Task: estimate the r2SCAN result for LaNiIrSnP in P4/nmm.
Answer: average Bader volume per La atom 20.6 Å³, average Bader volume per Ni atom 13.0 Å³, average Bader volume per Ir atom 22.3 Å³, average Bader volume per Sn atom 19.6 Å³ and average Bader volume per P atom 17.8 Å³

Task: estimate the r2SCAN result for RhZnSn in P4/nmm.
Answer: average Bader volume per Rh atom 18.8 Å³, average Bader volume per Zn atom 13.2 Å³ and average Bader volume per Sn atom 18.4 Å³

Q: What does r2SCAN+rVV10 give for Rb4Ca3Cl10 in I4/mmm?
A: The average Bader volume per Rb atom is 30.7 Å³, the average Bader volume per Ca atom is 12.4 Å³ and the average Bader volume per Cl atom is 35.8 Å³.

Task: estimate the r2SCAN+rVV10 result for FrTlBr2 in R-3m.
Answer: average Bader volume per Fr atom 45.1 Å³, average Bader volume per Tl atom 34.4 Å³ and average Bader volume per Br atom 43.6 Å³

Q: What does r2SCAN+rVV10 give for CsNiS in C2/m?
A: The average Bader volume per Cs atom is 35.5 Å³, the average Bader volume per Ni atom is 14.9 Å³ and the average Bader volume per S atom is 27.6 Å³.

Q: What does r2SCAN+rVV10 give for C14H10Cl2Fe2O4Si in C2/c?
A: The average Bader volume per Fe atom is 10.2 Å³, the average Bader volume per H atom is 6.2 Å³, the average Bader volume per Si atom is 10.7 Å³, the average Bader volume per C atom is 10.4 Å³, the average Bader volume per O atom is 19.4 Å³ and the average Bader volume per Cl atom is 33.0 Å³.

Task: estimate the r2SCAN+rVV10 result for CsCuTe3 in C2/c.
Answer: average Bader volume per Cs atom 37.4 Å³, average Bader volume per Cu atom 18.1 Å³ and average Bader volume per Te atom 39.8 Å³

Task: estimate the r2SCAN+rVV10 result for Ba3Si4As6 in P2_1/m.
Answer: average Bader volume per Ba atom 27.4 Å³, average Bader volume per Si atom 15.4 Å³ and average Bader volume per As atom 32.6 Å³

Q: What does r2SCAN give for Mn3NiPd12 in P4/mmm?
A: The average Bader volume per Mn atom is 10.8 Å³, the average Bader volume per Ni atom is 11.2 Å³ and the average Bader volume per Pd atom is 15.9 Å³.

Task: estimate the r2SCAN result for Ba3Sr3Ca8 in C2/m.
Answer: average Bader volume per Ba atom 50.3 Å³, average Bader volume per Sr atom 48.1 Å³ and average Bader volume per Ca atom 50.6 Å³

Q: What does r2SCAN+rVV10 give for Sn4Bi2Sb in R-3m?
A: The average Bader volume per Sn atom is 27.8 Å³, the average Bader volume per Bi atom is 33.8 Å³ and the average Bader volume per Sb atom is 32.5 Å³.

Task: estimate the r2SCAN result for Ta3CoAl2N in Fd-3m.
Answer: average Bader volume per Ta atom 15.4 Å³, average Bader volume per Co atom 20.9 Å³, average Bader volume per Al atom 8.8 Å³ and average Bader volume per N atom 9.7 Å³

Q: What does r2SCAN give for CsK3Na8 in P3m1?
A: The average Bader volume per Cs atom is 57.9 Å³, the average Bader volume per K atom is 36.0 Å³ and the average Bader volume per Na atom is 51.0 Å³.

Task: estimate the r2SCAN result for Sc8InGa2 in Immm.
Answer: average Bader volume per Sc atom 16.1 Å³, average Bader volume per In atom 41.2 Å³ and average Bader volume per Ga atom 36.9 Å³

Q: What does r2SCAN+rVV10 give for Ba8As5At in I-4?
A: The average Bader volume per Ba atom is 29.5 Å³, the average Bader volume per As atom is 44.6 Å³ and the average Bader volume per At atom is 49.5 Å³.

Q: What does r2SCAN give for CaAgGa in C2/m?
A: The average Bader volume per Ca atom is 14.6 Å³, the average Bader volume per Ag atom is 27.0 Å³ and the average Bader volume per Ga atom is 24.4 Å³.

Q: What does r2SCAN give for Hf3Co5B2 in P4/mbm?
A: The average Bader volume per Hf atom is 12.7 Å³, the average Bader volume per Co atom is 13.3 Å³ and the average Bader volume per B atom is 8.8 Å³.

Task: estimate the r2SCAN result for Y5BiS4 in C2/m.
Answer: average Bader volume per Y atom 15.9 Å³, average Bader volume per Bi atom 39.0 Å³ and average Bader volume per S atom 28.1 Å³

Task: estimate the r2SCAN result for HgMn(SCN)4 in I-4.
Answer: average Bader volume per Hg atom 23.6 Å³, average Bader volume per Mn atom 12.7 Å³, average Bader volume per C atom 11.6 Å³, average Bader volume per N atom 20.9 Å³ and average Bader volume per S atom 29.1 Å³

Task: estimate the r2SCAN+rVV10 result for Cs2RbAgBr5 in Cmc2_1.
Answer: average Bader volume per Cs atom 38.1 Å³, average Bader volume per Rb atom 28.7 Å³, average Bader volume per Ag atom 19.0 Å³ and average Bader volume per Br atom 39.8 Å³

Task: estimate the r2SCAN+rVV10 result for C2H6N2O in P2_12_12_1.
Answer: average Bader volume per C atom 7.9 Å³, average Bader volume per H atom 4.4 Å³, average Bader volume per O atom 15.8 Å³ and average Bader volume per N atom 15.1 Å³

Q: What does r2SCAN+rVV10 give for Au2GaTa2Se4 in P3m1?
A: The average Bader volume per Au atom is 24.2 Å³, the average Bader volume per Ga atom is 12.5 Å³, the average Bader volume per Ta atom is 13.9 Å³ and the average Bader volume per Se atom is 24.7 Å³.

Task: estimate the r2SCAN+rVV10 result for Ba5SnBi2 in Pnma.
Answer: average Bader volume per Ba atom 33.7 Å³, average Bader volume per Sn atom 58.6 Å³ and average Bader volume per Bi atom 61.9 Å³

Task: estimate the r2SCAN+U result for Tl5U2Br12 in C2/m.
Answer: average Bader volume per Tl atom 34.7 Å³, average Bader volume per U atom 21.5 Å³ and average Bader volume per Br atom 41.4 Å³

Q: What does r2SCAN+rVV10 give for La6ZnN2 in I4/mmm?
A: The average Bader volume per La atom is 29.0 Å³, the average Bader volume per Zn atom is 31.6 Å³ and the average Bader volume per N atom is 14.9 Å³.

Q: What does r2SCAN give for La3MnAl3Sn2 in P-62m?
A: The average Bader volume per La atom is 24.0 Å³, the average Bader volume per Mn atom is 21.4 Å³, the average Bader volume per Al atom is 21.1 Å³ and the average Bader volume per Sn atom is 34.7 Å³.

Q: What does r2SCAN give for Cs2Ni2PaS4 in C2/m?
A: The average Bader volume per Cs atom is 33.7 Å³, the average Bader volume per Ni atom is 12.8 Å³, the average Bader volume per Pa atom is 18.9 Å³ and the average Bader volume per S atom is 25.8 Å³.

Q: What does r2SCAN give for Mo5NiRh6 in Immm?
A: The average Bader volume per Mo atom is 13.3 Å³, the average Bader volume per Ni atom is 11.3 Å³ and the average Bader volume per Rh atom is 15.3 Å³.

Q: What does r2SCAN give for Na2Rh2US6 in C2/m?
A: The average Bader volume per Na atom is 9.6 Å³, the average Bader volume per Rh atom is 14.1 Å³, the average Bader volume per U atom is 18.8 Å³ and the average Bader volume per S atom is 26.5 Å³.

Task: estimate the r2SCAN result for Cs4GeO4 in P-1.
Answer: average Bader volume per Cs atom 34.8 Å³, average Bader volume per Ge atom 8.3 Å³ and average Bader volume per O atom 18.3 Å³

Q: What does r2SCAN give for NbWFe4 in F-43m?
A: The average Bader volume per Nb atom is 13.8 Å³, the average Bader volume per W atom is 17.8 Å³ and the average Bader volume per Fe atom is 11.9 Å³.

Q: What does r2SCAN give for RbNaNiAs2 in Cmcm?
A: The average Bader volume per Rb atom is 27.1 Å³, the average Bader volume per Na atom is 10.5 Å³, the average Bader volume per Ni atom is 16.2 Å³ and the average Bader volume per As atom is 33.5 Å³.